Computed values

| compound | symmetry | theory | Pd 4d orbital occupancy per atom | occupied Pd 4d band center relative to the Fermi level [eV] | Ga 4s orbital occupancy per atom | occupied Ga 4s band center relative to the Fermi level [eV] | Ga 4p orbital occupancy per atom | occupied Ga 4p band center relative to the Fermi level [eV] |
|---|---|---|---|---|---|---|---|---|
| Ca3Ga2Pd7 | R-3m | DFT-r2SCAN | 9.4 | -3.03 | 1.3 | -6.80 | 2.2 | -3.61 |